iron dioxide (FeO2) in C2/m, #12 (double counting: following, bands: pbesol, kelvin: 600, wavelength: 633) was studied in PBEsol+DMFT at 600 K with no U on the anions, paramagnetic, at long wavelengths, where its DMFT refractive index n in the long-wavelength limit equals 1.91.